Computed values

Within PBEsol+DMFT at 600 K with a fixed double counting, Ni2Pd3 in P4/mmm is found to have a spectral weight on magnetic ions normalised to the total at the poorer edge of the DMFT energy gap, assigned 0 if there is no gap or a broad band sets it of 0.00 %.
Within PET-OMat-S (machine-learned potential), TaCr5 in Cmmm is found to have a modulus of rigidity (Hill average) of 95.64 GPa, a Young's modulus (Voigt–Reuss–Hill average) of 249.8 GPa, a Poisson's ratio (Hill) of 0.306, a polycrystalline P-wave velocity of 5.973 km s⁻¹, a transverse acoustic velocity v_T in polycrystalline form of 3.157 km s⁻¹ and a Θ_D (elastic) of 450.1 K.
Within r2SCAN + SOC, ordered In0.5Ga0.5Te0.5Se0.5 in P3m1 is found to have a valence-band spin-splitting energy of 110 meV, a conduction-band spin splitting Δ_c of 31 meV and a CB spin-splitting coefficient α of 0.64 eV Å.
MoFeP2 in P63/mmc was studied in r²SCAN, where its reflectance at a wavelength of 450 nm equals 48 %, its reflectance at a wavelength of 550 nm equals 43 %, its reflectance at a wavelength of 633 nm equals 46 % and its reflectance at a wavelength of 650 nm equals 46 %.